With r²SCAN, we obtain for MnNi5Zn4 intermetallic in P4/mmm a volume dependence of the magnetic moment, ∂ln m/∂ln V of 0.66 and an incompressibility K of 164 GPa.